Within r2SCAN, tetragonal AgIn<sub>2</sub> in I4<sub>1</sub>/amd is found to have an unscreened Drude plasma frequency ħω_p of 7.20 eV, a smallest principal Drude plasma energy ħω_p of 6.08 eV, a lowest plasmon energy of 11.03 eV, a plasmonic quality factor −ε<sub>1</sub>/ε<sub>2</sub> at 633 nm of 1.6, an absorptance averaged over the solar spectrum in the opaque limit of 17 % and a fraction of daylight transmitted by a 10-nm-thick film of 18 %.